Computed values

monoclinic CrV$_2$NbN$_4$ [C2/m, no. 12] by OFR2 (remark: another spin order may be lower) => magnetic moment 2.76 μB per formula unit
tetragonal KMgBrCl$_2$ [P4/mmm, no. 123] by r2SCAN => magnetic moment 0.00 μB per formula unit
CoMnO(AsO4) [C2/c] by r2SCAN => magnetic moment 0.00 μB per formula unit
trigonal Ra$_3$Dy$_4$O$_9$ [P3, no. 143] by r2SCAN (remark: 4f moments left out) => magnetic moment 0.00 μB per formula unit